DFT results

Formula  Space group  Case  Functional  Result
ZrNbGa  I4/mmm  -  HSE  density of electronic states g(E) within roughly 0.2 eV on either side of the Fermi level 0.695 states/eV per atom
monoclinic Pt3Si  -  biaxially strained by -3% in the (100) plane, cell otherwise fixed  r²SCAN  density of electronic states g(E) within roughly 0.2 eV on either side of the Fermi level 0.183 states/eV per atom; energy relative to the unstrained structure 46.61 meV per atom; average in-plane stress (σ_xx + σ_yy)/2 (tensile > 0) -18.29 GPa
Ge3C  R-3m, #166  -  AM05  density of electronic states g(E) within roughly 0.2 eV on either side of the Fermi level 0.079 states/eV per atom
Ca4Zn3Sn  R-3m  (10-10) surface, 6.0 Å film  GGA-PBEsol  density of electronic states g(E) within roughly 0.2 eV on either side of the Fermi level 0.597 states/eV per atom
Pd2Au2Cu(110)  C2/m, #12  film thickness 7.1 Å  r²SCAN  density of electronic states g(E) within roughly 0.2 eV on either side of the Fermi level 0.478 states/eV per atom
La3AsS2  Immm  -  HSE  density of electronic states g(E) within roughly 0.2 eV on either side of the Fermi level 0.356 states/eV per atom; polycrystalline shear modulus in the Voigt-Reuss-Hill approximation 45.91 GPa; VRH-averaged elastic modulus E 115.6 GPa; VRH Poisson's ratio 0.259; polycrystalline longitudinal sound velocity 4.940 km/s; transverse wave speed c_T in a polycrystalline solid 2.818 km/s
SrMoF6  I4/m, #87  -  optB88-vdW  density of electronic states g(E) within roughly 0.2 eV on either side of the Fermi level 0.952 states/eV per atom; electron spin polarization in an energy window around E_F 100 %; maximum local spin moment 1.712 μ_B
YCdCu  I4mm, #107  -  GGA-PBEsol  density of electronic states g(E) within roughly 0.2 eV on either side of the Fermi level 0.766 states/eV per atom; average v_F 4.102 10⁵ m/s; polycrystalline shear modulus in the Voigt-Reuss-Hill approximation 27.82 GPa; VRH-averaged elastic modulus E 74.32 GPa; elastic constant C11 94.12 GPa; elastic constant C12 59.74 GPa